DFT results

With PBEsol, we obtain for N substituting for C in Ti3AlC [Cmcm] (1 in 6) an energy of substitution of -2.26 eV.
Calculations on the point defect Ca$_\text{Ba}$ (11-fold site) in Ba$_{2}$InSr [P1] (substitution level 1/16) with HSE06 yield an energy of substitution of 0.01 eV.
With r2SCAN, we obtain for the point defect Hf$_\text{La}$ (site 3 of 3) in BaLa$_{5}$Sb$_{6}$ [C2/m] (substitution level 1/15) an energy of substitution of 1.69 eV.
With r2SCAN, we obtain for the point defect Ga$_\text{Ge}$ (site 1 of 2) in Ge$_{2}$MgRh$_{2}$Sr [P4mm] (substitution level 1/8) an energy of substitution of 0.00 eV.
With HSE06, we obtain for the point defect N$_\text{S}$ (next to 2 Cd and 2 Hg) in ordered Cd$_{0.5}$Hg$_{0.25}$Zn$_{0.25}$S [P$\bar{4}$m2] (substitution level 1/16) (remark: doubtful: it includes the strain energy of another functional's geometry) an energy of substitution of 4.42 eV.
Calculations on the point defect Te$_\text{S}$ (site 1 of 5) in 15R-zinc monosulfide [R3m] (substitution level 1/15) with r2SCAN+D3(BJ) yield an energy of substitution of 1.45 eV.
Calculations on the point defect Se$_\text{Sb}$ (next to 1 Ga and 3 In) in AlGa$_{4}$In$_{2}$Sb$_{7}$ [Imm2] (substitution level 1/14) with HSE06 (remark: doubtful) yield an energy of substitution of 0.04 eV.
Calculations on the point defect Pt$_\text{Au}$ (5-fold site) in Al$_{4}$Au$_{2}$SiY [P4/nmm] (substitution level 1/8) with r2SCAN-L (remark: doubtful: it includes the strain energy of another functional's geometry) yield an energy of substitution of -1.60 eV.
With PBEsol, we obtain for the point defect B$_\text{Si}$ in Ag$_{2}$BeS$_{4}$Si [I$\bar{4}$] (substitution level 1/5) an energy of substitution of 1.66 eV.
With vdW-DF2, we obtain for In substituting for Ga (3-fold site) in Sr6Ga5N [R-3c] (1 in 10) (remark: doubtful: it includes the strain energy of another functional's geometry) an energy of substitution of 0.09 eV.
Calculations on the point defect Ba$_\text{Ca}$ in CaFeGe$_{2}$Ir [I$\bar{4}$m2] (substitution level 1/5) with PBEsol (remark: doubtful) yield an energy of substitution of 0.79 eV.
Calculations on Nb substituting for Mo in TaMoAs2 [P-3m1] (1 in 9) with BLYP (remark: doubtful: it includes the strain energy of another functional's geometry) yield an energy of substitution of -1.07 eV.
Calculations on the point defect As$_\text{P}$ (next to 4 In) in ordered In$_{0.8}$Al$_{0.2}$P$_{0.8}$Sb$_{0.2}$ [I$\bar{4}$m2] (substitution level 1/12) with r2SCAN yield an energy of substitution of -0.03 eV.
Calculations on the point defect Ti$_\text{V}$ in B$_{6}$MoV$_{2}$ [P6/mmm] (substitution level 1/6) with MACE-MPA-0 (machine-learned potential) yield an energy of substitution of -1.24 eV.
With rMS-RPBEl, we obtain for the point defect Ca$_\text{Cd}$ in cadmium diarsenide [I4$_{1}$22] (substitution level 1/16) (remark: doubtful: it includes the strain energy of another functional's geometry) an energy of substitution of -1.66 eV.
Calculations on the point defect Zr$_\text{Ba}$ (14-fold site) in Ba$_{2}$Mg$_{3}$Si$_{4}$ [P$\bar{1}$] (substitution level 1/8) with HSE06 yield an energy of substitution of 2.29 eV.